Calculated properties

Calculations on BaMgPd2Al2 (space group P-3m1) with r²SCAN-L yield a cell volume V of 133.7 Å³, a number of formula units Z of 1 and a volume per atom of 22.28 Å³.
Calculations on In3GaSe4 (space group Cm) with PET-OMat-S+D3(BJ) (machine-learned potential) yield a unit cell volume of 449.6 Å³ and a number of formula units Z of 2.
With r²SCAN, we obtain for ZrWAlC (space group P63mc) a unit-cell volume of 119.3 Å³, a number of atoms in the cell of 8 and a volume per atom of 14.91 Å³.
Calculations on Cs2MnTe2 (space group Ibam) with r²SCAN+rVV10 yield a cell volume of 855.4 Å³, a number of formula units Z of 4 and a volume per atom of 42.77 Å³.
Calculations on Sr8Ir4CoPt3 (space group R3m) with r²SCAN yield a volume of the conventional unit cell (hexagonal axes) of 1598 Å³ and a number of formula units Z of 3.
Calculations on Ag3Pt (space group I4/mmm) with rMS-RPBEl yield a conventional cell volume (8 atoms) of 132.1 Å³.
With r²SCAN+rVV10, we obtain for Na2BaPb2TeSe3 (space group R3m) a unit-cell volume (hexagonal axes, Z = 3) of 828.4 Å³.
Calculations on NiPdSi (space group P-62m) with r²SCAN+rVV10 yield a volume of the conventional unit cell of 112.2 Å³, a number of atoms in the cell of 9 and a volume per atom of 12.46 Å³.
With r²SCAN+rVV10, we obtain for HfCo3Al2 (space group P4/mmm) a conventional cell volume of 75.12 Å³, a number of formula units Z of 1 and a volume per atom of 12.52 Å³.
With r²SCAN, we obtain for Cu3GaS4 (space group I-42m) a conventional cell volume (16 atoms) of 288.2 Å³.
Calculations on CsKAuAs (space group Ama2) with r²SCAN yield a conventional cell volume of 540.9 Å³ and a number of formula units Z of 4.
With r²SCAN, we obtain for Ra2CdOsO6 (space group Fm-3m) a cell volume (40 atoms) of 598.0 Å³.
Calculations on YScGe (space group P4/nmm) with vdW-DF3-opt2 yield a unit-cell volume (6 atoms) of 135.6 Å³ and a volume per atom of 22.60 Å³.
Calculations on double perovskite Cs2KInF6 with r²SCAN yield a unit-cell volume of 794.7 Å³ and a number of atoms in the cell of 40.
Calculations on Zr4AgCu (space group C2/m) with GGA-PBEsol yield a conventional cell volume (Z = 2) of 236.2 Å³.
With DFT-LDA, we obtain for CsNaCdTe2 (space group I-4m2) a unit cell volume (Z = 2) of 329.5 Å³.
With r²SCAN, we obtain for SrNdThAl6 (space group P6mm) a unit cell volume of 226.6 Å³, a number of formula units Z of 1 and a volume per atom of 25.18 Å³.
With rev-vdW-DF2, we obtain for GaBN2 (space group C2/m) a volume of the conventional unit cell (Z = 4) of 182.9 Å³.
With r²SCAN, we obtain for TaSeS (space group R3m) a cell volume (hexagonal axes) of 197.2 Å³ and a number of atoms in the cell of 9.
Calculations on HgGaAsTe (space group Cm) with r²SCAN yield a unit cell volume of 228.2 Å³ and a number of formula units Z of 2.
Calculations on InAl3N4 (space group Pm) with GGA-PBE yield a cell volume V of 94.91 Å³ and a number of formula units Z of 1.
Calculations on MoNiSi2 (space group P4/mmm) with MACE-MPA-0 (machine-learned potential) yield a unit cell volume of 50.57 Å³ and a number of atoms in the cell of 4.
With r²SCAN, we obtain for BeTh3O7 (space group C2221) a unit cell volume of 584.8 Å³ and a number of atoms in the cell of 44.
With PET-OMat-S (machine-learned potential), we obtain for PtSi (space group F-43m) a cell volume (8 atoms) of 159.5 Å³ and a volume per atom of 19.94 Å³.